Calculated properties

When Au4In4BiSb in P-3m1 (1 + 1 superlattice) is calculated with AM05, the D(E) averaged from about 0.4 eV below to about 0.4 eV above EF is 0.414 states/eV per atom. We ran r²SCAN and r²SCAN+rVV10 on SnCa2Te3 in #71 and found that its ε_inf is 10.9, its lattice contribution to the permittivity ε_latt is 36.1, its real part of the refractive index is 3.30, its birefringence Δn is 0.963, its normal-incidence reflectivity from ε∞ is 0.286 and its αel is 35.4 Å³ per formula unit. We ran HSEsol on D022 Ga3Nb (uniaxial [001] strain of +0.8%) and found that its lowest zone-center optical phonon frequency (negative if imaginary) is 94.71 1/cm. We ran WC on γ-manganese monosulfide (remark: not the ground state; doubtful: differences from other cells or methods may come from unequal k-meshes, smearings or other settings) and found that its max. atomic spin moment ms is 4.145 Bohr magnetons, its magnetocrystalline anisotropy per atom (positive favours an easy axis over an easy plane) is -0.009 meV per atom, its MAE per unit volume (positive for easy-axis anisotropy) is -0.071 MJ/m³ and its M_orb for the most magnetic atomic species is 0.005 Bohr magnetons. As measured, it has an ordered moment of 5 μB (wurtzite, for Mn). We ran DFT (r2SCAN) on RuCoMgGe in #216 and found that its ⟨q_Bader⟩(Mg) is 1.60 e, its ⟨q_Bader⟩(Co) is -0.36 e, its ⟨q_Bader⟩(Ru) is -1.12 e and its ⟨q_Bader⟩(Ge) is -0.12 e. When Zn2Co4Mn in #65 is calculated with DFT (r2SCAN), the volume-normalized absorption cross section of a small nanosphere in water (400–700 nm) is 16 μm²/μm³ and the volume-normalized absorption cross section of a small nanosphere in water (700–1350 nm) is 4.9 μm²/μm³. When ordered Hg0.125Cd0.875Te in #216 is calculated with r²SCAN+rVV10, the shear modulus is 14 GPa and the elastic modulus (E) is 37 GPa. When Pt2ZnO6 in #162 is calculated with DFT (r2SCAN), the ρλ product along the least favorable axis is 51.1 ×10⁻¹⁶ Ω m² and the charge-current spin polarization Pj is -100 %. When a (001) film of CsHg2GaSe4 (about 9 Å thick (on the ordered crystal's own axes), with Zn for the outermost Hg) is calculated with DFT (r2SCAN), the ionisation energy is 5.90 eV. When CoFeSi2 in #123 is calculated with DFT (r2SCAN) (remark: without LO-TO splitting), the ω_max(Γ) is 384 1/cm. We ran r²SCAN+rVV10 on AlCu2Te3 in #9 and found that its band center ε_5p − EF of occupied Te states is -3.01 eV. When Pd2TaTi in #123 is calculated with DFT (r2SCAN), the unscreened Drude ħω_p is 5.48 eV, the lowest principal unscreened plasma frequency is 4.92 eV, the lowest plasmon excitation energy is 12.59 eV, the plasmonic FOM (−Re ε/Im ε) at 633 nm is 0.62, the opaque-surface solar absorptance α_sol is 35 % and the visible light transmission (VLT) through a 10 nm film is 29 %. We ran DFT (r2SCAN) on F_{i} migration in gallium monoarsenide (GaAs) (q = -1) and found that its migration energy (Em) for three-dimensional transport is 1.05 eV. We ran DFT (r2SCAN) on Dy2Te4O11 in C2/c and found that its second-order elastic constant C11 is 167 GPa, its second-order elastic constant C12 is 36.1 GPa, its second-order elastic constant C13 is 44.2 GPa, its second-order elastic constant C22 is 128 GPa, its second-order elastic constant C23 is 44.4 GPa and its second-order elastic constant C33 is 80.5 GPa. When triclinic cupric tungstate in #2 (at T = 300 K) is calculated with DFT (r2SCAN), the lattice component of thermal conductivity (κl) is 7.1 W/m-K, the lattice thermal conductivity κl in the absence of isotopic disorder is 7.2 W/m-K, the lattice thermal conductivity including grain-boundary scattering (100 nm grains) is 4.8 W/m-K, the phonon thermal diffusivity is 2.6 mm²/s, the CV per unit volume is 2.76 MJ/(m³ K) and the Cv-weighted anharmonic phonon linewidth as % of frequency is 1.6. When Nb5Ta7 in #65 is calculated with DFT (r2SCAN), the DOS(EF) (with SOC) is 1.34 per eV per atom and the spin-orbit-corrected cohesive energy E_coh is 7.03 eV/atom.